Simulation summary

YFeO4 [I41/amd] by r²SCAN+U -> frequency of the highest phonon mode 863 1/cm, highest Γ-point LO phonon wavenumber 802 1/cm, DOS-weighted average phonon frequency ω$_{av}$ 352 1/cm, Debye temperature from the mean lattice vibrational frequency 674 K, maximum phonon gap 93 1/cm, energy of zero-point lattice vibrations 65.4 meV per atom
CuAu [C2/m] by DFT-r2SCAN -> unscreened intraband plasma energy 7.84 eV, smallest principal Drude plasma energy ħω_p 7.12 eV, plasmonic quality factor −ε$_{1}$/ε$_{2}$ at 633 nm 1.1, absorptance averaged over the solar spectrum in the opaque limit 23 %, luminous transmittance T$_{lum}$ for a 10 nm thin film 39 %, hyperbolic bandwidth 0.00 eV
SrMoFe [Cmcm] by DFT-r2SCAN -> computed band-gap energy 0.0 eV
B4C [Cm], on the r2SCAN structure by PBEsol-1/2 -> computed minimum direct energy gap 3.69 eV [expt.: B4C (R-3m): band gap 2.09 eV (boron carbide, exact stoichiometry not stated; later revised value)]
GdGa$_{3}$O$_{6}$ [R3], uniaxial [0001] strain of -2.4% by MGGAC -> total magnetic moment per atom 0.7 Bohr magnetons per atom
ZrPd2Zn3 [P4mm] by PET-MAD-S 1.6 (machine-learned potential) -> volume per atom 15 Å3/atom
Sc$_{2}$Rh$_{5}$ZnGe$_{2}$ [P4/mbm] by DFT-r2SCAN -> absolute value of eQV_zz/h at the zinc nucleus 0.610 MHz, highest NQR transition frequency for Zn 0.183 MHz, V$_{zz}$ at the Ge nucleus -3.59 ×10²¹ V/m², quadrupole asymmetry parameter for germanium 0.11, absolute value of eQV_zz/h at the germanium nucleus 17.0 MHz, highest NQR transition frequency for Ge 2.83 MHz
InGaS$_{2}$ [P2$_{1}$/m] by MACE-MPA-0 (machine-learned potential) (remark: without LO-TO splitting) -> ω$_{max}$(Γ) 382 1/cm